DFT results

HfTiW₂O₈ (Cm, #8) / DFT (PBEsol) / cell volume V (24 atoms) 306.9 Å³ / volume per atom 12.79 Å³
Al₄SnC₂Se (P6̄m2, #187) / DFT-LDA / unit cell volume 110.2 Å³ / number of atoms in the cell 8
ordered MoSe₁.₅Te₀.₅ (P2/m, #10) / HSE06+D3 / unit cell volume (12 atoms) 255.5 Å³ / volume per atom 21.30 Å³
CaAlSiH (P3m1) / PET-OMAD-S (machine-learned potential) / volume of the unit cell 66.90 Å³ / number of formula units Z 1 / volume per atom 16.73 Å³
Pb2FeTaO6 (Pmm2) / DFT (r2SCAN) (remark: not the ground state) / conventional cell volume (10 atoms) 131.6 Å³ / volume per atom 13.16 Å³
Mo₂RuCu (P4mm, #99) / DFT (r2SCAN) / volume of the unit cell (Z = 1) 56.78 Å³
TiCuSi (Pnma) / DFT (r2SCAN) / conventional cell volume 163.1 Å³ / number of atoms in the cell 12 / volume per atom 13.59 Å³
InFeO₃ (Pm3̄m, #221) / PET-OMat-S (machine-learned potential) / cell volume V (Z = 1) 57.97 Å³ / volume per atom 11.59 Å³
NbPdGa (Fmm2) / r2SCAN+D3(BJ) / unit cell volume 183.0 Å³ / number of formula units Z 4 / volume per atom 15.25 Å³
Ba₂OPo (P4/nmm, #129) / hybrid DFT (HSE06) / conventional cell volume 265.8 Å³ / number of formula units Z 2
InBN₂ (P3m1, #156) / PW91 / unit-cell volume 43.50 Å³ / number of formula units Z 1
Hg₃Bi₂S₂Cl₈ (C2/m, #12) / SevenNet-l3i5+D3(BJ) (machine-learned potential) / unit-cell volume (Z = 2) 801.7 Å³
VMoCl₆ (R3̄, #148) / DFT (r2SCAN) / conventional cell volume (hexagonal axes) 527.2 Å³ / number of formula units Z 3
Sr₂Ti₃O₈ (C2/m, #12) / hybrid DFT (HSE06) / cell volume V 345.0 Å³ / number of atoms in the cell 26
MoSi₃C₄ (P3m1, #156) / PET-OMat-S (machine-learned potential) / unit-cell volume (Z = 1) 88.52 Å³ / volume per atom 11.07 Å³
LuRu₂GeSi (Fmm2, #42) / r2SCAN+SOC / unit cell volume 332.6 Å³ / number of atoms in the cell 20
TiAg₄Al (Cmmm, #65) / MACE-MPA-0 (machine-learned potential) / cell volume (12 atoms) 204.9 Å³ / volume per atom 17.07 Å³
wurtzite aluminium phosphide (P6₃mc, #186) / DFT (PBEsol) / unit cell volume (4 atoms) 81.72 Å³ / volume per atom 20.43 Å³
Pd₃Co₄Ni (Pm, #6) / DFT (PBEsol) / unit-cell volume (8 atoms) 97.34 Å³ / volume per atom 12.17 Å³
NaBiZr2O6 (Amm2) / MACE-MPA-0 (machine-learned potential) / volume of the conventional unit cell (Z = 2) 299.9 Å³
Y4ThN4 (R-3m) / DFT (r2SCAN) / unit-cell volume (hexagonal axes) 469.8 Å³ / number of formula units Z 3
C₇H₇N₅O₃ (P1̄, #2) / r2SCAN+rVV10 / cell volume (Z = 2) 362.6 Å³
ScGa2O2 (P21/c) / DFT (r2SCAN) / volume of the unit cell (40 atoms) 604.8 Å³ / volume per atom 15.12 Å³
hcp elemental silver / DFT (PBEsol) / cell volume V (2 atoms) 33.39 Å³
Sr₂SeF₂ (I4/mmm, #139) / PET-MAD-S 1.6 (machine-learned potential) / unit-cell volume 207.8 Å³ / number of atoms in the cell 10
MoWIr₄Al₂ (P4/mmm, #123) / DFT (PBEsol) / cell volume 112.2 Å³ / number of formula units Z 1 / volume per atom 14.02 Å³
CuSn₂ (I4/mmm, #139) / PBE+D3(BJ) / cell volume (Z = 2) 125.4 Å³
AsF (arsenic monofluoride) (P2₁, #4) / r2SCAN+rVV10 / volume of the unit cell (Z = 36) 1316 Å³
ScAl₂Si (I4̄m2, #119) / DFT (r2SCAN) / unit-cell volume 131.0 Å³ / number of atoms in the cell 8 / volume per atom 16.38 Å³
perovskite Ti₃AlC / optB88-vdW / volume of the unit cell 73.07 Å³ / number of atoms in the cell 5
SrCrO₄ (strontium chromate(VI)) (P2₁/c, #14) / DFT (r2SCAN) / unit cell volume 343.0 Å³ / number of atoms in the cell 24 / volume per atom 14.29 Å³
MgPb₂S₂Se (Immm, #71) / AM05 / cell volume (Z = 2) 288.5 Å³